Calculated properties

crystal	space group	method	result
Fr4As2O5	#8	r2SCAN+rVV10	average Bader charge of Fr 0.85 e; average Bader charge of As 1.60 e; average Bader charge of O -1.32 e
Y2O2(SeO4)	#142	r2SCAN	average Bader charge of Y 2.27 e; average Bader charge of Se 2.97 e; average Bader charge of O -1.25 e
Ba4PdSi3	#25	r2SCAN	average Bader charge of Ba 1.12 e; average Bader charge of Pd -1.36 e; average Bader charge of Si -1.05 e
Mg2Pt3Ga5	#36	r2SCAN	average Bader charge of Mg 1.63 e; average Bader charge of Pt -1.74 e; average Bader charge of Ga 0.39 e
Zr2Pt2Zn15	R-3m	r2SCAN	average Bader charge of Zr 1.54 e; average Bader charge of Pt -1.10 e; average Bader charge of Zn -0.06 e
C20H28Cd3N2O20	#2	r2SCAN+rVV10	average Bader charge of N -1.19 e; average Bader charge of H 0.43 e; average Bader charge of Cd 1.40 e; average Bader charge of C 0.57 e; average Bader charge of O -1.26 e
Sr2PdAg3Zn4	#115	r2SCAN	average Bader charge of Sr 1.42 e; average Bader charge of Pd -0.82 e; average Bader charge of Ag -0.68 e; average Bader charge of Zn 0.00 e
Sc5PdAl4	P4/mmm	r2SCAN	average Bader charge of Sc 1.36 e; average Bader charge of Pd -1.76 e; average Bader charge of Al -1.26 e
cubic double perovskite Ba2ZnUO6	-	r2SCAN	average Bader charge of Ba 1.60 e; average Bader charge of Zn 1.39 e; average Bader charge of U 2.87 e; average Bader charge of O -1.24 e
K2Cu2TiTe4	#21	r2SCAN+rVV10	average Bader charge of K 0.81 e; average Bader charge of Cu 0.15 e; average Bader charge of Ti 1.45 e; average Bader charge of Te -0.84 e
Li2Ag4P6O18·2H2O	#2	r2SCAN	average Bader charge of Li 0.91 e; average Bader charge of Ag 0.74 e; average Bader charge of H 0.64 e; average Bader charge of P 3.87 e; average Bader charge of O -1.53 e
FrYbCuS3	Cmcm	r2SCAN+rVV10	average Bader charge of Fr 0.83 e; average Bader charge of Yb 1.81 e; average Bader charge of Cu 0.60 e; average Bader charge of S -1.08 e
PtB2S4O16	P-1	r2SCAN+rVV10	average Bader charge of Pt 1.08 e; average Bader charge of B 2.46 e; average Bader charge of S 4.04 e; average Bader charge of O -1.39 e
Ba4NbAs4	P42/nmc	r2SCAN+rVV10	average Bader charge of Ba 1.27 e; average Bader charge of Nb 1.17 e; average Bader charge of As -1.57 e
CaCu8Zn3	P3m1	r2SCAN	average Bader charge of Ca 1.32 e; average Bader charge of Cu -0.25 e; average Bader charge of Zn 0.21 e
TlInGeCl6	#149	r2SCAN+rVV10	average Bader charge of Tl 0.80 e; average Bader charge of In 1.75 e; average Bader charge of Ge 1.19 e; average Bader charge of Cl -0.62 e